Computed values

r2SCAN meta-GGA run on amorphous B25Co65Fe5P5 (remark: a learned potential made the glass) finished: mass per unit volume = 7.949 g cm⁻³, average coordination number = 11.865, mean bond length ⟨d⟩ = 2.369 Å, energy of formation ΔEf = -0.043 eV/atom
r2SCAN meta-GGA run on Ba2Sc2O5 [Ima2] finished: crystal density = 5.03 g cm⁻³, ΔE vs. competing phases = 33 meV per atom, cohesion energy = 6.33 eV/atom
r2SCAN+rVV10 run on Tl2Hg3Cd5Te9 [Cm] finished: crystal density = 6.93 g cm⁻³, ΔE vs. competing phases = 24 meV per atom, cohesion energy = 2.26 eV/atom
r2SCAN+rVV10 run on Ba4AgHgSnSb [P4/mmm] finished: crystal density = 6.34 g cm⁻³, cohesion energy = 3.19 eV/atom, density of states at the Fermi level = 0.023 per eV per atom
r2SCAN meta-GGA run on V2Ga [I4/mmm] finished: crystal density = 6.81 g cm⁻³
a learned potential run on amorphous Ge32S12Sb5Si20Te31 finished: density (d) = 4.393 g cm⁻³, total atomic number density = 33.781 atoms/nm³, average coordination number = 3.142
r2SCAN+rVV10 run on CsPrS2 [R-3m] finished: crystal density = 4.46 g cm⁻³, ΔE vs. competing phases = -137 meV per atom
rev-vdW-DF2 run on BaCu [P63/mmc] finished: crystal density = 4.83 g cm⁻³, ΔE vs. competing phases = -42 meV per atom, density of states at the Fermi level = 0.53 per eV per atom
r2SCAN meta-GGA run on Ba2NdRuO6 [Fm-3m] finished: crystal density = 6.62 g cm⁻³
r2SCAN meta-GGA run on NdRhIn2 [Cmcm] finished: crystal density = 8.77 g cm⁻³, ΔE vs. competing phases = -25 meV per atom, density of states at the Fermi level = 0.53 per eV per atom
r2SCAN meta-GGA run on amorphous Al19B31Zr50 (remark: a learned potential made the glass) finished: mass per unit volume = 5.440 g cm⁻³, average coordination number = 11.2, mean bond length ⟨d⟩ = 2.827 Å, energy of formation ΔEf = -0.353 eV/atom
r2SCAN meta-GGA run on 2H-BaCoO3 [P63/mmc] finished: crystal density = 6.22 g cm⁻³, ΔE vs. competing phases = -61 meV per atom, cohesion energy = 5.11 eV/atom, density of states at the Fermi level = 0.50 per eV per atom [experimental value: density 6.1 g/cm³ (BaNiO3 type)]
r2SCAN meta-GGA run on Mg13GaO12 [P4/nmm], no spin finished: crystal density = 3.65 g cm⁻³, cohesion energy = 4.99 eV/atom, density of states at the Fermi level = 0.041 per eV per atom
DFT (PBEsol) run on rock-salt LaSe [Fm-3m] finished: crystal density = 6.64 g cm⁻³, ΔE vs. competing phases = -135 meV per atom, density of states at the Fermi level = 0.64 per eV per atom
rev-vdW-DF2 run on Sr2N [R-3m] finished: crystal density = 3.63 g cm⁻³, ΔE vs. competing phases = -88 meV per atom, density of states at the Fermi level = 0.34 per eV per atom [experimental value: density 3.547 g/cm³ (X-ray)]
r2SCAN meta-GGA run on HfZr3W4N4 [I4mm] finished: crystal density = 12.79 g cm⁻³, mean nearest-neighbour distance = 2.218 Å, unit-cell parameter a = 4.552 Å, lattice constant c = 15.59 Å, average distance from the W site to its first coordination shell = 2.186 Å